Calculated properties

[PBEsol] Cu3TaSe3Te (R3m): lowest optical phonon at the zone centre (negative if imaginary) = 69.62 cm⁻¹, mean electronic relative permittivity = 8.150, mean lattice thermal conductivity at 300 K = 4.853 W/(m K), lattice thermal conductivity across the c axis at 300 K = 4.793 W/(m K), lattice thermal conductivity along the c axis at 300 K = 4.972 W/(m K), mean lattice thermal conductivity at 300 K with a single isotope of each element = 4.909 W/(m K)
[r²SCAN] SrSn4 (I4/mmm): lowest optical phonon at the zone centre (negative if imaginary) = 29.83 cm⁻¹
[PBEsol] Sr2Au (Fm-3m): lowest optical phonon at the zone centre (negative if imaginary) = 85.72 cm⁻¹, electron-phonon coupling constant λ = 0.725, electrons' mean free path at 300 K = 4.362 nm
[PET-OMAD-S (machine-learned potential)] ZnCdSn2P3Sb (P1): lowest optical phonon at the zone centre (negative if imaginary) = 54.23 cm⁻¹